HfNb5Mo6 (P-3m1)
functional: PBEsol
magnetic moment: 0.00 μB/formula unit

ScNiSi2 (Cmcm)
functional: r2SCAN
total magnetic moment: 0.00 μB/formula unit

RaBe2SeBr4 (P-42_1m)
functional: r²SCAN+rVV10
total spin moment: 0.00 μB/formula unit

Cd5Te4Se (P3m1)
functional: r²SCAN+rVV10
magnetic moment: 0.00 μB per formula unit

TiMoReS6 (P3m1)
functional: LDA
net magnetic moment: 0.00 μB/formula unit

FeCo2Ni5 (Cmmm)
functional: optB88-vdW
remark: another spin order may be lower
total magnetic moment per formula unit: 8.86 μB

Th2RhAu (Fm-3m)
functional: r2SCAN
net magnetic moment: 0.00 μB per formula unit

CaCu2 (P6/mmm)
functional: PBE
net moment per formula unit: 0.00 μB

perovskite SmMnO3
functional: r2SCAN
remark: 4f moments left out
magnetic moment: 0.00 μB per formula unit

YFe4Ge2 (Pnnm)
functional: r2SCAN
net moment: 9.82 μB/formula unit

Pd5Au4Al (Cmmm)
functional: PBEsol
magnetic moment per formula unit: 0.00 μB

BiVO4 (I41/acd)
functional: PBEsol
total spin moment: 0.00 μB/formula unit

VIr2Ga (Fm-3m)
functional: MS-PBEl
remark: other calculations of this phase find no net moment
net moment: 1.94 μB/formula unit

Ru3Co2Ni (P3m1)
functional: HSE06
remark: another spin order may be lower
total magnetic moment per formula unit: 5.11 μB

UCr6P4 (P-6m2)
functional: r2SCAN
total magnetic moment: 0.00 μB per formula unit

Zr2SnMo3Se12 (P312)
functional: rev-vdW-DF2
remark: another spin order may be lower
net moment per formula unit: 0.65 μB

CuV2O4 (Fd-3m)
functional: r2SCAN
remark: not the ground state
total spin moment per formula unit: 3.00 μB

Zr5Ga3 (P63/mcm)
functional: r2SCAN
net moment: 1.2 μB/formula unit

CoNi2Zn (P4/mmm)
functional: HSE06
remark: other calculations of this phase find no net moment
net magnetisation per formula unit: 2.81 Bohr magnetons

MnZn3Te4 (P-42m)
functional: revM11
net magnetic moment: 0.00 μB/formula unit

Ni2InGaO5 (P-1)
functional: r²SCAN+U
remark: the magnetic order is undecided
net moment: 2.00 μB/formula unit

CuAlTe2 (I-42d)
functional: r²SCAN+rVV10
magnetic moment: 0.00 μB per formula unit

CsV3Sn3Sb2 (P3m1)
functional: PBEsol
net magnetic moment: 0.00 μB per formula unit

Ruddlesden–Popper Sr3V2O7
functional: r2SCAN
remark: the magnetic order is undecided
net moment per formula unit: 2.00 μB